| Formula | Symmetry | Theory | DOS(E_F) [per eV per atom] |
|---|---|---|---|
| Ga3Ba5 | I4/mcm | r2SCAN | 0.99 |